At the GGA-PBEsol level, Re2Si in P63/mmc shows an electrical resistivity at 300 K of 38 uOhm cm.
At the r²SCAN level, MgRh4Al3 in Im-3m shows an electrical resistivity at 300 K of 3 uOhm cm.